Simulation summary

We ran HSE06 on Li2PaSbO6 (R-3) and found that its calculated band gap is 4.8 eV.